Simulation summary

Ag2PbMgCl6 in R3, rhombohedral | r²SCAN+rVV10 | n-type DOS effective mass 2.2 mₑ | CB effective density of states at room temperature 8e+19 per cm³ | ΔE to next CB 0.40 eV | hole eff. mass 2.3 mₑ | mh* (DOS) 7.5 mₑ | Nv at room temperature 5.2e+20 per cm³
Rb2Ce2MnSe6 in C2/m, monoclinic | r²SCAN+rVV10 | n-type DOS effective mass 18 mₑ | CB effective density of states at room temperature 1.9e+21 per cm³ | energy offset of the next same-spin conduction band 0.00 eV | E_CBM(opposite spin) − E_CBM 0.11 eV | hole eff. mass 17 mₑ | mh* (DOS) 11 mₑ
C12H13N3O6 in P21, monoclinic | r²SCAN+rVV10 | n-type DOS effective mass 9.0 mₑ | CB effective density of states at room temperature 6.7e+20 per cm³ | ΔE to next CB 0.00 eV | hole eff. mass 9.4 mₑ | mh* (DOS) 7.2 mₑ | Nv at room temperature 4.9e+20 per cm³
eulytite (bismuth orthosilicate) | r2SCAN | n-type DOS effective mass 7.9 mₑ | CB effective density of states at room temperature 5.6e+20 per cm³ | ΔE to next CB 0.00 eV | hole eff. mass 1.8 mₑ | mh* (DOS) 2.6 mₑ | Nv at room temperature 1.1e+20 per cm³
NaPbAuS2 in P2/c, monoclinic | r²SCAN+rVV10 | n-type DOS effective mass 0.33 mₑ | CB effective density of states at room temperature 4.8e+18 per cm³ | ΔE to next CB 0.79 eV | hole eff. mass 0.57 mₑ | mh* (DOS) 0.57 mₑ | Nv at room temperature 1.1e+19 per cm³
RbSr2BiO5 in Immm, orthorhombic | r2SCAN | n-type DOS effective mass 0.63 mₑ | CB effective density of states at room temperature 1.3e+19 per cm³ | ΔE to next CB 3.26 eV | hole eff. mass 3.4 mₑ | mh* (DOS) 8.1 mₑ | Nv at room temperature 5.7e+20 per cm³
HeZn6O6 in Pm-3, cubic | r2SCAN | n-type DOS effective mass 0.31 mₑ | CB effective density of states at room temperature 4.3e+18 per cm³ | ΔE to next CB 4.74 eV | hole eff. mass 1.6 mₑ | mh* (DOS) 4.4 mₑ | Nv at room temperature 2.3e+20 per cm³
TlPbGaF6 in P312 | r2SCAN | n-type DOS effective mass 6.1 mₑ | CB effective density of states at room temperature 3.8e+20 per cm³ | ΔE to next CB 0.83 eV | hole eff. mass 3.2 mₑ | mh* (DOS) 3.1 mₑ | Nv at room temperature 1.4e+20 per cm³
CoVO4 in C2/m, monoclinic | r²SCAN+U | n-type DOS effective mass 11 mₑ | CB effective density of states at room temperature 8.8e+20 per cm³ | ΔE to next CB 0.00 eV | hole eff. mass 3.8 mₑ | mh* (DOS) 9.2 mₑ | Nv at room temperature 7e+20 per cm³
Rb3LiTh2S6 in C2/m, monoclinic | r²SCAN+rVV10 | n-type DOS effective mass 1.8 mₑ | CB effective density of states at room temperature 6.2e+19 per cm³ | ΔE to next CB 0.19 eV | hole eff. mass 3.0 mₑ | mh* (DOS) 10 mₑ | Nv at room temperature 8.5e+20 per cm³
Ba2LaUS6 in P21/c, monoclinic | r²SCAN+rVV10 | n-type DOS effective mass 6.9 mₑ | CB effective density of states at room temperature 4.6e+20 per cm³ | energy offset of the next same-spin conduction band 0.00 eV | mh* (DOS) 25 mₑ | Nv at room temperature 3.2e+21 per cm³ | ΔE to next VB (same spin) 0.00 eV
Pm3MgAlS7 in P63, hexagonal | r2SCAN | n-type DOS effective mass 4.1 mₑ | CB effective density of states at room temperature 2.1e+20 per cm³ | ΔE to next CB 0.00 eV | hole eff. mass 1.1 mₑ | mh* (DOS) 1.6 mₑ | Nv at room temperature 5.1e+19 per cm³
SbO2F in Cc, monoclinic | r2SCAN | n-type DOS effective mass 0.48 mₑ | CB effective density of states at room temperature 8.4e+18 per cm³ | hole eff. mass 6.3 mₑ | mh* (DOS) 8.6 mₑ | Nv at room temperature 6.3e+20 per cm³ | valence-band separation Ev1 − Ev2 0.00 eV
K2TlPaF8 in I-4m2, tetragonal | r2SCAN | n-type DOS effective mass 49 mₑ | CB effective density of states at room temperature 8.7e+21 per cm³ | ΔE to next CB 0.00 eV | hole eff. mass 4.1 mₑ | mh* (DOS) 6.7 mₑ | Nv at room temperature 4.3e+20 per cm³
Sr2UNpS6 in P21/c | r²SCAN+rVV10 | n-type DOS effective mass 1.9 mₑ | CB effective density of states at room temperature 6.6e+19 per cm³ | energy offset of the next same-spin conduction band 0.01 eV | E_CBM(opposite spin) − E_CBM 1.01 eV | hole eff. mass 20 mₑ | mh* (DOS) 11 mₑ
KLiMgCl4 in P21/m, monoclinic | r²SCAN+rVV10 | n-type DOS effective mass 0.44 mₑ | CB effective density of states at room temperature 7.4e+18 per cm³ | ΔE to next CB 1.19 eV | hole eff. mass 1.9 mₑ | mh* (DOS) 3.7 mₑ | Nv at room temperature 1.8e+20 per cm³
cadmium formate dihydrate (C2H6CdO6) in P21/c, monoclinic | r²SCAN+rVV10 | n-type DOS effective mass 2.8 mₑ | CB effective density of states at room temperature 1.2e+20 per cm³ | ΔE to next CB 0.00 eV | hole eff. mass 3.1 mₑ | mh* (DOS) 3.9 mₑ | Nv at room temperature 2e+20 per cm³
Ni2Se3O8 in C2/c | r²SCAN+U | n-type DOS effective mass 4.5 mₑ | CB effective density of states at room temperature 2.4e+20 per cm³ | energy offset of the next same-spin conduction band 0.00 eV | hole eff. mass 10 mₑ | mh* (DOS) 5.9 mₑ | Nv at room temperature 3.6e+20 per cm³
NaMnTiS3 in P-1, triclinic | r2SCAN | n-type DOS effective mass 2.3 mₑ | CB effective density of states at room temperature 8.6e+19 per cm³ | energy offset of the next same-spin conduction band 0.15 eV | E_CBM(opposite spin) − E_CBM 0.01 eV | hole eff. mass 6.7 mₑ | mh* (DOS) 5.9 mₑ
CoPd2F9 in C2, monoclinic | r²SCAN+U | n-type DOS effective mass 1.7 mₑ | CB effective density of states at room temperature 5.4e+19 per cm³ | energy offset of the next same-spin conduction band 0.28 eV | E_CBM(opposite spin) − E_CBM 0.32 eV | hole eff. mass 2.5 mₑ | mh* (DOS) 1.5 mₑ
BaV13O18 in P1, triclinic | r²SCAN+U | n-type DOS effective mass 7.3 mₑ | CB effective density of states at room temperature 5e+20 per cm³ | energy offset of the next same-spin conduction band 0.02 eV | E_CBM(opposite spin) − E_CBM 0.06 eV | hole eff. mass 15 mₑ | mh* (DOS) 9.7 mₑ
NH4Be(NH3)F3·NH3 in P212121, orthorhombic | r²SCAN+rVV10 | n-type DOS effective mass 0.56 mₑ | CB effective density of states at room temperature 1.1e+19 per cm³ | ΔE to next CB 1.21 eV | hole eff. mass 17 mₑ | mh* (DOS) 15 mₑ | Nv at room temperature 1.4e+21 per cm³
B4TeO8 in C2/c | r2SCAN | n-type DOS effective mass 12 mₑ | CB effective density of states at room temperature 1e+21 per cm³ | ΔE to next CB 0.00 eV | hole eff. mass 2.6 mₑ | mh* (DOS) 4.5 mₑ | Nv at room temperature 2.4e+20 per cm³
NaLi2CeSb2 in P-3m1, trigonal | r2SCAN | n-type DOS effective mass 1.4 mₑ | CB effective density of states at room temperature 4.3e+19 per cm³ | energy offset of the next same-spin conduction band 0.01 eV | hole eff. mass 11 mₑ | mh* (DOS) 8.1 mₑ | Nv at room temperature 5.8e+20 per cm³